Simulation summary

r2SCAN gives ordered Hf₀.₇₅Zr₀.₂₅Fe₂ (space group R3m) a magnetic moment per atom of 1.2 Bohr magnetons per atom.

LDA predicts that HgCrO₂ (space group R-3m) (↑↓↑↓ spin order) has a magnetic moment per atom of 0.0 Bohr magnetons per atom.

r2SCAN predicts that SnMnO₄ (space group I4₁md) has a magnetic moment per atom of 0.0 Bohr magnetons per atom.